BeCdZn2S4 [I-42m]; r²SCAN; volume of the conventional unit cell 309.1 Å³; number of formula units Z 2
HfZr₂Cu [P4/mmm]; PET-OMat-S (machine-learned potential); cell volume 80.10 Å³; number of atoms in the cell 4; volume per atom 20.03 Å³
Be₄Te₃Se [I4̄2m]; r²SCAN+rVV10; unit cell volume 335.8 Å³; number of formula units Z 2
CdMg₄O₅ [I4̄m2]; LDA; volume of the conventional unit cell (20 atoms) 250.0 Å³
PmGd₂N₃ [P3̄m1]; r²SCAN; cell volume V (Z = 1) 94.74 Å³
ZnSeF [C2]; r²SCAN+D3(BJ)-ATM; volume of the conventional unit cell (Z = 4) 242.2 Å³
Ba₂SnGeO₆ [P2₁]; vdW-DF2; cell volume (20 atoms) 383.4 Å³
InAlPAs [Cm]; PET-OMAD-S+D3(BJ) (machine-learned potential); unit cell volume 187.4 Å³; number of formula units Z 2; volume per atom 23.42 Å³
TiZn₅ [Cmmm]; r²SCAN+SOC; volume of the unit cell 173.2 Å³; number of atoms in the cell 12; volume per atom 14.43 Å³
EuAg₈Hg₁₅B₈Se₃₂ [P4̄]; r²SCAN+rVV10; volume of the conventional unit cell (Z = 1) 1530 Å³; volume per atom 23.90 Å³
chromium vanadate-III; r²SCAN+U; volume of the unit cell (Z = 4) 276.2 Å³
Zr₂NiPt [Pmc2₁]; MACE-MPA-0 (machine-learned potential); unit-cell volume 145.8 Å³; number of atoms in the cell 8
Ta₂NiBe₃ [P6₃/mmc]; r²SCAN; conventional cell volume (Z = 2) 140.3 Å³
CrRh [Pmma]; HSE03; unit cell volume 49.46 Å³; number of formula units Z 2
Cu₂ZnGeSe₂S₂ [C2]; HSE06+D3; cell volume V 313.1 Å³; number of atoms in the cell 16
NaPt₄S₈ [R3̄m]; r²SCAN; unit cell volume (hexagonal axes) 886.5 Å³; number of atoms in the cell 39